Q: What does MACE-MPA-0 (machine-learned potential) give for ScAuSn [P6$_3$/mmc]?
A: The elastic modulus C$_{44}$ is 47.35 GPa, the VRH Poisson's ratio is 0.312, the polycrystalline longitudinal elastic wave velocity v$_l$ is 4.004 km/s, the S-wave velocity of the polycrystalline material is 2.092 km/s and the Debye temperature from elastic constants is 253.1 K.

Q: What does PET-OMAD-S (machine-learned potential) give for HgBeS$_2$ [R3m]?
A: The elastic modulus C$_{44}$ is 33.44 GPa, the VRH Poisson's ratio is 0.311, the polycrystalline longitudinal elastic wave velocity v$_l$ is 4.291 km/s, the S-wave velocity of the polycrystalline material is 2.247 km/s and the Debye temperature from elastic constants is 279.8 K.